Simulation summary

crystal, symmetry, method, lattice vibrational entropy at 50 K [J/(mol K)], lattice vibrational entropy at 100 K [J/(mol K)], lattice vibrational entropy at 200 K [J/(mol K)], lattice vibrational entropy at 298 K [J/(mol K)], lattice vibrational entropy at 600 K [J/(mol K)], lattice vibrational entropy at 1000 K [J/(mol K)]
Tl2Nb6VCl18, #148, r2SCAN+U, 122, 313, 648, 886, 1336, 1677
A-site-ordered perovskite SrCu3Ru4O12, -, r²SCAN, 12, 70, 222, 362, 664, 908
Ca2NCl (calcium nitride chloride), #166, r²SCAN, 4.8, 24.8, 68.0, 101.2, 166.4, 216.4
RbKTl2O2, Cm, r²SCAN, 44.4, 102.6, 184.2, 238.8, 339.6, 415.2
SrPd2Si2, #139, r²SCAN, 18.0, 58.0, 123.5, 168.0, 252.0, 315.5
Cs2Cu3TiF12, P21/c, r²SCAN, 83, 200, 394, 538, 826, 1049
NaGaH4, Cmcm, r²SCAN, 15.6, 42.0, 82.2, 112.8, 181.2, 243.6
L10 MnPd, -, r²SCAN, 4.8, 20.4, 47.6, 65.8, 99.8, 125.0